Calculated properties

Task: estimate the DFT (PBEsol) result for AgAl4 [R-3m] (uniaxial strain ∥ [11-20]: +1%).
Answer: strain energy 0.644 meV/atom and uniaxial stress (tension positive) 1.298 GPa

Q: What does PET-OMat-S (machine-learned potential) give for Ir2Pb7Sn [Cm] (ε_biax = +1.5% in the (001) plane, all other strains zero)?
A: The strain energy is 4.736 meV/atom and the average of the two in-plane principal stresses (tension taken as positive) is 1.766 GPa.

Q: What does PET-MAD-S 1.6 (machine-learned potential) give for rhombohedral AlLaO3 (uniaxial strain ∥ [11-20]: -1%)?
A: The strain energy is 1.068 meV/atom and the uniaxial stress (tension positive) is -3.059 GPa.

Task: estimate the DFT (r2SCAN) result for Ag2CdGeS4 [I-42m] (+2% uniaxial deformation along [100], cell otherwise fixed).
Answer: strain energy 2.116 meV/atom and uniaxial stress (tension positive) 1.462 GPa

Task: estimate the PET-OMAD-S (machine-learned potential) result for ordered Zr1.5Ti1.5CN2 [Pmm2] (+2.4% uniaxial deformation along [010], cell otherwise fixed).
Answer: strain energy 9.011 meV/atom and uniaxial stress (tension positive) 10.57 GPa

Task: estimate the DFT (PBEsol) result for ordered Mg0.5Cd0.25Zn0.25O [Cm] (biaxial ε∥ = -0.5%, (001) plane).
Answer: strain energy 0.300 meV/atom and average of the two in-plane principal stresses (tension taken as positive) -0.745 GPa

Task: estimate the EAM (force field) result for Cu7Ni3 [C2/m] (biaxial ε∥ = +2%, (010) plane).
Answer: strain energy 3.700 meV/atom and average of the two in-plane principal stresses (tension taken as positive) 2.360 GPa

Q: What does PET-OMat-S (machine-learned potential) give for hcp Fe [P63/mmc] (+0.75% shear strain between [0001] and [1-100])?
A: The strain energy is 0.203 meV/atom and the shearing stress (τ) is 0.833 GPa.

Q: What does CHGNet 0.3.0 (machine-learned potential) give for Co3Cr2Sn2 [R3m] (ε_biax = +2% in the (0001) plane, all other strains zero)?
A: The strain energy is 8.666 meV/atom and the average of the two in-plane principal stresses (tension taken as positive) is 4.331 GPa.

Q: What does MACE-MPA-0 (machine-learned potential) give for O4VW [I41md] (uniaxial strain ∥ [100]: -1.5%)?
A: The strain energy is 2.273 meV/atom and the uniaxial stress (tension positive) is -4.239 GPa.

Q: What does MACE-MPA-0 (machine-learned potential) give for IrNb2O8Ru [Imm2] (biaxial ε∥ = +1%, (001) plane)?
A: The strain energy is 1.982 meV/atom and the average of the two in-plane principal stresses (tension taken as positive) is 2.765 GPa.

Task: estimate the DFT (PBEsol) result for vacancy-ordered double perovskite Cs2PtCl6 [Fm-3m] (+0.8% uniaxial strain along [110]).
Answer: strain energy 0.045 meV/atom and uniaxial stress (tension positive) 0.134 GPa